Computed values

Ba3Au2Zn4 (space group C2/m) by r2SCAN → mean Bader basin volume (Ba) 28.7 Å³, mean Bader basin volume (Au) 33.6 Å³, mean Bader basin volume (Zn) 24.6 Å³
BaNi4Sb12 (space group Im-3) by r2SCAN → mean Bader basin volume (Ba) 25.2 Å³, mean Bader basin volume (Ni) 14.4 Å³, mean Bader basin volume (Sb) 26.8 Å³
Li2SrZn2Ge2 (space group R-3m) by r2SCAN → mean Bader basin volume (Li) 3.7 Å³, mean Bader basin volume (Sr) 20.1 Å³, mean Bader basin volume (Zn) 21.1 Å³, mean Bader basin volume (Ge) 33.0 Å³
SrPd4Ga2Al (space group R-3m) by r2SCAN → mean Bader basin volume (Sr) 19.7 Å³, mean Bader basin volume (Pd) 21.9 Å³, mean Bader basin volume (Ga) 15.7 Å³, mean Bader basin volume (Al) 5.9 Å³
AgAu8Ge2 (space group C2/m) by r2SCAN → mean Bader basin volume (Ag) 15.4 Å³, mean Bader basin volume (Au) 19.2 Å³, mean Bader basin volume (Ge) 15.9 Å³
CH7N3O4S (space group P21/c) by r²SCAN+rVV10 → mean Bader basin volume (C) 4.0 Å³, mean Bader basin volume (H) 2.6 Å³, mean Bader basin volume (O) 16.4 Å³, mean Bader basin volume (N) 15.9 Å³, mean Bader basin volume (S) 3.6 Å³
La3ScIn2 (space group Ibam) by r2SCAN → mean Bader basin volume (La) 29.4 Å³, mean Bader basin volume (Sc) 17.7 Å³, mean Bader basin volume (In) 44.6 Å³
Na2CoAuH6 (space group P-3m1) by r2SCAN → mean Bader basin volume (Na) 9.6 Å³, mean Bader basin volume (Co) 10.6 Å³, mean Bader basin volume (Au) 31.5 Å³, mean Bader basin volume (H) 8.1 Å³